DFT-PBE run on Nb5Ni4P4 [I4/m] finished: unit cell volume = 352.8 Å³, number of atoms in the cell = 26, volume per atom = 13.57 Å³
MEAM (force field) run on Mn5Ni [Pmmm] finished: unit cell volume = 73.89 Å³, number of formula units Z = 1
PET-OMat-S (machine-learned potential) run on RbAu4In2 [I4/mcm] finished: unit cell volume (28 atoms) = 691.0 Å³
MACE-MPA-0 (machine-learned potential) run on MgPb2SnSeS3 [Pm] finished: unit cell volume (Z = 1) = 204.4 Å³, volume per atom = 25.55 Å³
PET-OMat-S (machine-learned potential) run on CdFeO2 [P4/mmm] finished: unit cell volume = 50.93 Å³, number of formula units Z = 1
SevenNet-0+D3(BJ) (machine-learned potential) run on SnSi3O8 [C2] finished: unit cell volume = 351.4 Å³, number of atoms in the cell = 24
DFT (r2SCAN) run on La2In2Si3Ge [P3m1] finished: unit cell volume (8 atoms) = 193.6 Å³, volume per atom = 24.20 Å³
r2SCAN+rVV10 run on Ag2Be2SnS5 [P21] finished: unit cell volume = 387.8 Å³, number of atoms in the cell = 20
DFT-PBEsol run on NaLiNb2O6 [R3] finished: unit cell volume (hexagonal axes, 30 atoms) = 357.3 Å³
revPBE run on LiAg [P4/mmm] finished: unit cell volume (2 atoms) = 33.22 Å³, volume per atom = 16.61 Å³
PET-OMat-S (machine-learned potential) run on tantalum carbide (TaC) [F-43m] finished: unit cell volume (8 atoms) = 113.0 Å³
RPBE run on yttrium orthoaluminate (YAlO3) [R-3] finished: unit cell volume (hexagonal axes, 30 atoms) = 353.7 Å³
BEEF-vdW run on Ba3Dy2P4S16 [Pbcn] finished: unit cell volume (100 atoms) = 2618 Å³
DFT-PBEsol run on copper(II) sulfide (CuS) [Cccm] finished: unit cell volume (Z = 4) = 139.0 Å³, volume per atom = 17.38 Å³
MACE-MPA-0 (machine-learned potential) run on SrMgHfTiO6 [Pmmm] finished: unit cell volume = 127.8 Å³, number of atoms in the cell = 10
DFT (r2SCAN) run on NaScSe2 [R-3m] finished: unit cell volume (hexagonal axes) = 275.6 Å³, number of formula units Z = 3
DFT (r2SCAN) run on In4Al3N2As5 [R3m] finished: unit cell volume (hexagonal axes) = 926.5 Å³, number of formula units Z = 3, volume per atom = 22.06 Å³
DFT (r2SCAN) run on palladium diantimonide (PdSb2) [Pnnm] finished: unit cell volume = 143.5 Å³, number of atoms in the cell = 6
DFT (r2SCAN) run on KCu2ClF5 [Cc] finished: unit cell volume (Z = 4) = 577.4 Å³
DFT-PBEsol run on ScAlN2 [C2/m] finished: unit cell volume = 183.1 Å³, number of formula units Z = 4
DFT (r2SCAN) run on IrCo2Pd2 [P4/n] finished: unit cell volume = 267.6 Å³, number of formula units Z = 4, volume per atom = 13.38 Å³
DFT (r2SCAN) run on PrIr2Zn4 [P42/mnm] finished: unit cell volume (14 atoms) = 239.0 Å³, volume per atom = 17.07 Å³
CHGNet 0.3.0+D3(BJ) (machine-learned potential) run on Rb2LiVS4 [Fddd] finished: unit cell volume (Z = 8) = 1638 Å³, volume per atom = 25.59 Å³
r2SCAN+D3(BJ) run on calcium hexafluorotitanate (CaTiF6) [R-3m] finished: unit cell volume (hexagonal axes) = 285.2 Å³, number of formula units Z = 3, volume per atom = 11.88 Å³
SevenNet-l3i5 (machine-learned potential) run on monoclinic sodium nickel oxide finished: unit cell volume = 81.97 Å³, number of atoms in the cell = 8, volume per atom = 10.25 Å³
DFT (LDA) run on yttrium iodide (YI3) [R-3] finished: unit cell volume (hexagonal axes, 24 atoms) = 926.9 Å³, volume per atom = 38.62 Å³
DFT-PBEsol run on MgCdCo2O4 [Pm] finished: unit cell volume = 99.67 Å³, number of atoms in the cell = 8
PET-MAD (a learned potential that was trained on r2SCAN), at its own relaxed structure and not DFT's run on L12 Pd3Pb finished: unit cell volume = 67.92 Å³, number of formula units Z = 1
DFT-PBEsol run on Pt3Ni4 [R3] finished: unit cell volume (hexagonal axes) = 264.3 Å³, number of atoms in the cell = 21
EAM (force field) run on A15 Zr3Au finished: unit cell volume = 183.9 Å³, number of atoms in the cell = 8
DFT-PBEsol run on scandium niobate (ScNbO4) [C2/c] finished: unit cell volume (24 atoms) = 259.3 Å³, volume per atom = 10.80 Å³
DFT-PBE run on fcc Ca [Fm-3m] finished: unit cell volume = 168.8 Å³, number of atoms in the cell = 4, volume per atom = 42.21 Å³